First-principles data

When Ba2CaSnS4 (#10) is calculated with r²SCAN, the density is 4.099 g/cm³, the mean distance to the nearest neighbour is 2.994 Å, the lattice constant a is 7.444 Å, the lattice constant b is 4.314 Å, the lattice constant c is 7.511 Å and the β of the conventional cell is 109.4 °.

When Ta4NiAl (#124) is calculated with r²SCAN, the reflectance (450 nm) is 51 %, the reflectance (550 nm) is 54 %, the reflectance (633 nm) is 58 % and the reflectance (650 nm) is 59 %.

When RbCdPdBr6 (#5) is calculated with r²SCAN+rVV10, the nearest neighbours (Pd–Br) is 2.48 Å, the nearest neighbours (Cd–Br) is 2.69 Å and the nearest neighbours (Rb–Br) is 3.35 Å.

When SrAgF4 (#12) is calculated with r²SCAN and HSE06, the highest polar longitudinal frequency is 484 cm-1.

When Li2CoSiO4 (Pmn21) is calculated with r²SCAN+U, the net magnetic moment is 0.0 μB/atom.

We ran PBEsol on Sr2Sn (Fm-3m) and found that its lowest optical phonon at the zone centre (negative if imaginary) is 107.0 cm⁻¹, its mean lattice thermal conductivity at 300 K is 3.127 W/(m K) and its mean lattice thermal conductivity at 300 K with a single isotope of each element is 3.178 W/(m K).

When a-Ge2TeSe is calculated with r²SCAN+rVV10 (remark: a learned potential made the glass; this method failed its lab check; its conductivities tend to be low), the Allen-Feldman thermal conductivity at 300 K is 0.181 W/(m K) and the thermal diffusivity at 300 K is 0.128 mm²/s.

We ran r²SCAN on IrZn2 (I4/mmm) and found that its states at the Fermi level per eV per atom of its element (Ir 5d) is 0.27 and its states at the Fermi level per eV per atom of its element (Zn 3d) is 0.011.